First-principles data

- FeSi2 (Fm-3m): WC near-Fermi-level density of states (DOS, window half-width ≈ 0.2 eV) 0.878 states/eV per atom, Fermi velocity averaged over the Fermi surface 4.073 10⁵ m/s
- Hf₃B₂N (P3̄m1): LDA near-Fermi-level density of states (DOS, window half-width ≈ 0.2 eV) 0.260 states/eV per atom
- HgBi2 (P-3m1): HSE06 (remark: doubtful: it relaxed to a cell whose proportions differ from the given one's by over 8%) near-Fermi-level density of states (DOS, window half-width ≈ 0.2 eV) 0.195 states/eV per atom, Fermi velocity averaged over the Fermi surface 7.243 10⁵ m/s
- intermetallic Mn₂CoAl₃ (P4/mmm): PBEsol near-Fermi-level density of states (DOS, window half-width ≈ 0.2 eV) 0.466 states/eV per atom, spin polarisation of the electronic states near the Fermi level -27.92 %, shear modulus (VRH average) 96.38 GPa, polycrystalline Young's modulus (Hill) 238.6 GPa, C11 312.0 GPa, C12 71.08 GPa